* ZnAlF5·2H2O (space group Imma): r2SCAN hole mass (along c) 2.7 m_e, hole mass (along b) 5.4 m_e
* Cu3OF5 (space group Pc): r2SCAN formation energy -1.54 eV/atom
* krypton (Kr) (space group P6_3/mmc), -1% uniaxial strain along [1-100]: LDA volume 37.6 Å³/atom
* Na3FeS3 (space group P2_1/c): r2SCAN electrons per atom (filled shells, Fe 3d) 6.3, band centre from the valence band top (filled shells, Fe 3d) -3.63 eV, electrons per atom (filled shells, S 3p) 5.1, band centre from the valence band top (filled shells, S 3p) -1.87 eV
* TlAlAs2 (space group P-4m2), face: (0 0 1): r²SCAN+rVV10 mean surface energy of the equilibrium shape 0.70 J/m², share of the equilibrium shape on its main form of face 32 %, flatness of the equilibrium shape 1.08, elongation of the equilibrium shape 1, sphericity of the equilibrium shape 0.95, formation energy of a 5 nm particle -0.090 eV per atom
* Na2UF6 (space group P-3): r²SCAN+U formation energy -3.62 eV/atom
* CaAgO2 (space group P4/mmm), on the lattice of SrAgO2: MACE-MPA-0 (machine-learned potential) lowest optical phonon at the zone centre (negative if imaginary) -138.1 cm⁻¹
* Cs6IBr5 (space group C2/m): r²SCAN+SOC valence spin splitting 0.00 meV, valence spin splitting coefficient α 0.00 eV Å, conduction spin splitting 0.00 meV, conduction spin splitting coefficient α 0.00 eV Å